Simulation summary

Task: estimate the RPBE result for monoclinic Co2Pd2GeSi3 (Pm).
Answer: cell volume V 112.1 Å³ and number of formula units Z 1

Q: What does DFT (LDA) give for rutile-type ruthenium dioxide?
A: The cell volume V is 60.76 Å³, the number of atoms in the cell is 6 and the volume per atom is 10.13 Å³.

Q: What does DFT-PBE give for tetragonal GaSbP2 (P-4m2)?
A: The cell volume V is 101.9 Å³ and the number of atoms in the cell is 4.

Q: What does DFT-PBEsol give for TaMo2Ga (P4/nmm)?
A: The cell volume V (Z = 2) is 125.7 Å³.

Task: estimate the DFT-PBEsol result for Na3Bi2 (C2/c).
Answer: cell volume V (20 atoms) 596.9 Å³

Q: What does SOGGA11 give for trigonal Zr3TiC2Ge2 (P3m1)?
A: The cell volume V is 128.8 Å³, the number of formula units Z is 1 and the volume per atom is 16.10 Å³.

Q: What does DFT (LDA) give for face-centered cubic hafnium?
A: The cell volume V is 83.28 Å³ and the number of atoms in the cell is 4.

Q: What does DFT-r2SCAN give for monoclinic Y3Sc2S7 (C2/m)?
A: The cell volume V is 510.2 Å³ and the number of formula units Z is 2.

Task: estimate the DFT-r2SCAN result for monoclinic Na3CeCr2Se6 (C2/m).
Answer: cell volume V 553.7 Å³, number of formula units Z 2 and volume per atom 23.07 Å³

Task: estimate the DFT-r2SCAN result for Mg3Ta6O11 (P-3m1).
Answer: cell volume V (Z = 1) 235.8 Å³

Q: What does DFT-r2SCAN give for gahnite (zinc aluminate)?
A: The cell volume V (Z = 8) is 527.3 Å³.

Q: What does r2SCAN+U give for orthorhombic LuFeO3 (Pnma)?
A: The cell volume V (Z = 4) is 219.2 Å³.

Task: estimate the r2SCAN+rVV10 result for 2H-tungsten disulfide.
Answer: cell volume V 108.4 Å³, number of formula units Z 2 and volume per atom 18.06 Å³

Q: What does DFT-r2SCAN give for rhombohedral ZrNb3CrN5 (R3m)?
A: The cell volume V (hexagonal axes, 30 atoms) is 319.6 Å³.

Task: estimate the DFT-r2SCAN result for hexagonal CaZnPH (P6_3mc).
Answer: cell volume V 132.8 Å³, number of formula units Z 2 and volume per atom 16.60 Å³

Q: What does DFT-PBEsol give for tetragonal ordered Si0.5Ge0.5O2 (P-42_1m)?
A: The cell volume V (12 atoms) is 104.4 Å³.

Task: estimate the DFT-PBEsol result for hcp Ru (P63/mmc).
Answer: cell volume V (2 atoms) 26.59 Å³

Task: estimate the CHGNet 0.3.0+D3(BJ) (machine-learned potential) result for HfSnS4 (P-3m1).
Answer: cell volume V 131.2 Å³ and number of atoms in the cell 6

Q: What does WC give for tetragonal PbTi2SnO6 (P4mm)?
A: The cell volume V (Z = 1) is 129.4 Å³ and the volume per atom is 12.94 Å³.

Task: estimate the r2SCAN+rVV10 result for orthorhombic LaSn2Sb2 (Cmcm).
Answer: cell volume V (Z = 4) 591.0 Å³

Q: What does r2SCAN+rVV10 give for rhombohedral Cs2RbZrCl6 (R-3m)?
A: The cell volume V (hexagonal axes, Z = 3) is 1036 Å³ and the volume per atom is 34.53 Å³.

Task: estimate the DFT-PBEsol result for trigonal RuIr (P-3m1).
Answer: cell volume V 54.80 Å³ and number of atoms in the cell 4

Q: What does optB88-vdW give for Ra2LaPO6 (Fm-3m)?
A: The cell volume V (Z = 4) is 580.7 Å³.

Q: What does DFT-PBEsol give for cubic MnS2 (manganese disulfide) (Fd-3m)?
A: The cell volume V is 821.2 Å³, the number of formula units Z is 16 and the volume per atom is 17.11 Å³.

Task: estimate the DFT-PBE result for tetragonal CaCrP (I4_1md).
Answer: cell volume V 737.6 Å³ and number of formula units Z 12

Q: What does DFT-r2SCAN give for orthorhombic Ag3In3Ga8 (Immm)?
A: The cell volume V is 547.4 Å³ and the number of formula units Z is 2.

Task: estimate the r2SCAN+rVV10 result for trigonal SrAl2Si2O8 (strontium aluminosilicate) (P-3).
Answer: cell volume V 176.2 Å³ and number of formula units Z 1

Q: What does DFT-HSE06 give for tetragonal BaZn3Al4 (P4/mmm)?
A: The cell volume V is 164.9 Å³, the number of formula units Z is 1 and the volume per atom is 20.61 Å³.

Q: What does DFT-r2SCAN give for tetragonal Li5ZnSi2 (I-42d)?
A: The cell volume V is 448.0 Å³ and the number of atoms in the cell is 32.

Q: What does HISS give for orthorhombic TaSi (Cmcm)?
A: The cell volume V (Z = 4) is 119.4 Å³.

Q: What does r2SCAN+rVV10 give for HfSb (P63/mmc)?
A: The cell volume V is 98.16 Å³, the number of atoms in the cell is 4 and the volume per atom is 24.54 Å³.

Task: estimate the DFT-r2SCAN result for monoclinic NaGaAs (C2/m).
Answer: cell volume V (12 atoms) 277.8 Å³ and volume per atom 23.15 Å³